crystal & space group & method & result \\
\hline
TmNiC2 & Amm2 & r2SCAN & unit cell volume 92.56 Å³; number of atoms in the cell 8; volume per atom 11.57 Å³ \\
ordered ZnS$_{0.75}$Te$_{0.25}$ & Amm2, orthorhombic & PBEsol & conventional cell volume (16 atoms) 340.1 Å³ \\
Zr$_2$TiVAs$_2$ & Immm, orthorhombic & HSE06 & cell volume V 202.9 Å³; number of formula units Z 2; volume per atom 16.91 Å³ \\
cubic lead hafnium oxide & Pm-3m, cubic & PBE & conventional cell volume 72.14 Å³; number of formula units Z 1 \\
CaZrGe$_2$O$_7$ & C2, monoclinic & MACE-MPA-0 (machine-learned potential) & unit cell volume (Z = 2) 306.2 Å³ \\
SrCu$_4$In$_2$ & I4/mcm, tetragonal & r2SCAN & cell volume V 519.1 Å³; number of formula units Z 4; volume per atom 18.54 Å³ \\
silicon monoselenide & Cmc2$_1$, orthorhombic & r²SCAN+D4 & cell volume (Z = 4) 196.9 Å³ \\
Zr$_6$MnSb$_2$ & P-62m, hexagonal & r2SCAN & volume of the conventional unit cell (9 atoms) 196.5 Å³ \\